Calculated properties

formula; symmetry; system; theory; remark; result
BaLaCuTe3; Cmcm; -; DFT-HSE06; -; "theoretical least direct gap 1.67 eV; theoretical band gap with spin-orbit coupling 1.16 eV"
La2CuPtO6; P21/m; -; DFT-r2SCAN; -; "gap slope with pressure 3.2 meV/GPa; theoretical gap slope with log volume -0.51 eV; log moment slope with log volume 0.35; hydrostatic bulk modulus 157 GPa"
CuHg2GaTe4; I-42m; -; r²SCAN+rVV10; -; "rms displacement along one axis at 0 K (Cu) 0.054 Å; rms displacement along one axis at 0 K (Hg) 0.046 Å; rms displacement along one axis at 0 K (Ga) 0.047 Å; rms displacement along one axis at 0 K (Te) 0.041 Å"
YbMgAu; Pnma; -; DFT-r2SCAN; -; "mean Bader charge (Yb) 1.33 e; mean Bader charge (Mg) 1.40 e; mean Bader charge (Au) -2.73 e"
Y6UO12; R-3; evaluated at temperature T = 600 K; DFT-r2SCAN; -; "median free path (heat carriers) 22 nm; median speed (heat carriers) 3.2 km/s; median lifetime (heat carriers) 6.3 ps"
La2Pd2O5; P42/m; Zr-for-La substitution (Zr(La)), at the chemical potential limit most favorable to the defect; r²SCAN with HSE06 band edges; further charges may be stable; formation energy with Fermi level in mid gap 1.66 eV
Mn5Cr(PO4)6; P1; -; r²SCAN+U; -; "mean Bader charge (Mn) 1.91 e; mean Bader charge (Cr) 2.02 e; mean Bader charge (P) 3.90 e; mean Bader charge (O) -1.46 e"
Sr2CeRhO6; P21/c; -; DFT-r2SCAN; -; theoretical band gap 0.08 eV
Ni3Ir2; R-3m; -; DFT-r2SCAN; -; "resistivity times mean free path along worst axis 9.49 ×10⁻¹⁶ Ω m²; spin polarisation of current 14 %"
Hf2ZrNb; P4/mmm; -; DFT-r2SCAN; -; "field gradient Vzz (Hf) 3.88 ×10²¹ V/m²; field gradient's asymmetry (Hf) 0.00; quadrupole coupling size (Hf) 316 MHz; highest NQR line (Hf) 67.7 MHz; field gradient Vzz (Zr) -4.38 ×10²¹ V/m²; field gradient's asymmetry (Zr) 0.00"
LaRh3P; I4mm; -; DFT-r2SCAN; -; "field gradient Vzz (La) 0.44 ×10²¹ V/m²; field gradient's asymmetry (La) 0.00; quadrupole coupling size (La) 2.19 MHz; highest NQR line (La) 0.470 MHz; field gradient Vzz (P) -3.94 ×10²¹ V/m²; field gradient's asymmetry (P) 0.00"
LaCuZr2N4; Cmcm; (130) surface, ending in half a plane of Cu over LaN; DFT-r2SCAN; -; outer atoms move out from slab middle (Cu) -0.17 Å
Sr3ZnPtO6; R-3c; Pt on the Zn site (Pt(Zn)), at the chemical potential limit most favorable to the defect; r²SCAN with HSE06 band edges; -; "formation energy with Fermi level at valence band top (charge +2) -0.99 eV; formation energy with Fermi level at valence band top (charge -1) 3.71 eV; formation energy with Fermi level at valence band top (charge -2) 7.38 eV"
CuHg2AlTe4; Pmn21; -; r²SCAN+rVV10; -; isochoric specific heat at 298 K 0.191 J/(g K)
monoclinic Rb2MoO4; -; -; r²SCAN shifted to the HSE06 gap; -; "refractive index at 589 nm (at 37° from c) 1.76; refractive index at 589 nm (along b) 1.77; refractive index at 589 nm (at 11° from a) 1.77"
CaLa2BiN; P4/mmm; -; r²SCAN+rVV10; -; "plasma frequency 4.32 eV; rms Fermi velocity 5.32 ×10⁵ m/s; resistivity times mean free path 14.8 ×10⁻¹⁶ Ω m²; lowest plasma frequency 4.25 eV; highest plasma frequency 4.45 eV; resistivity times mean free path along best axis 14.1 ×10⁻¹⁶ Ω m²"